Calculated properties

Task: estimate the r2SCAN+rVV10 shifted to the HSE06 gap result for Rb2CdZnP2 (space group P-6m2).
Answer: direct absorption at 589 nm 10 per μm and efficiency of an ideal solar cell 0.5 μm thick by direct absorption 22.3 %

Task: estimate the r2SCAN shifted to the HSE06 gap + spin-orbit coupling result for spinel Sc2MgTe4.
Answer: direct absorption at 589 nm 10 per μm and efficiency of an ideal solar cell 0.5 μm thick by direct absorption 15.7 %

Task: estimate the r2SCAN shifted to the HSE06 gap + spin-orbit coupling result for Bi3LaCa3 (space group P213, No. 198).
Answer: direct absorption at 589 nm 41 per μm and efficiency of an ideal solar cell 0.5 μm thick by direct absorption 17.1 %

Task: estimate the r2SCAN+rVV10 shifted to the HSE06 gap result for Rb2SeBr6 (space group Fm-3m, No. 225).
Answer: direct absorption at 589 nm 0.00 per μm and efficiency of an ideal solar cell 0.5 μm thick by direct absorption 7.9 %

Q: What does r2SCAN+rVV10 shifted to the HSE06 gap give for Cs2LiEuCl6 (space group Fm-3m)?
A: The direct absorption at 589 nm is 0.00 per μm and the efficiency of an ideal solar cell 0.5 μm thick by direct absorption is 13.2 %.

Q: What does r2SCAN+rVV10 shifted to the HSE06 gap give for LaSr3P3 (space group P213, No. 198)?
A: The direct absorption at 589 nm is 6.1 per μm and the efficiency of an ideal solar cell 0.5 μm thick by direct absorption is 25.7 %.

Q: What does r2SCAN+rVV10 shifted to the HSE06 gap give for BiHgSrK (space group F-43m, No. 216)?
A: The direct absorption at 589 nm is 110 per μm and the efficiency of an ideal solar cell 0.5 μm thick by direct absorption is 29.7 %.

Task: estimate the r2SCAN+U shifted to the HSE06 gap result for FeCoLi2O4 (space group C2/c, No. 15).
Answer: direct absorption at 589 nm 0.00 per μm

Task: estimate the r2SCAN+rVV10 shifted to the HSE06 gap result for LiCs2AsI6 (space group Fm-3m, No. 225).
Answer: direct absorption at 589 nm 0.00 per μm and efficiency of an ideal solar cell 0.5 μm thick by direct absorption 10.6 %

Q: What does r2SCAN shifted to the HSE06 gap give for pyrite-type NiS2 (space group Pa-3, No. 205)?
A: The direct absorption at 589 nm is 0.00 per μm and the efficiency of an ideal solar cell 0.5 μm thick by direct absorption is 9.7 %.

Task: estimate the r2SCAN+rVV10 shifted to the HSE06 gap result for sulvanite-type VCu3Te4.
Answer: direct absorption at 589 nm 57 per μm and efficiency of an ideal solar cell 0.5 μm thick by direct absorption 20.2 %

Q: What does r2SCAN+rVV10 shifted to the HSE06 gap give for HgS (space group I-43m, No. 217)?
A: The direct absorption at 589 nm is 9.3 per μm and the efficiency of an ideal solar cell 0.5 μm thick by direct absorption is 29.0 %.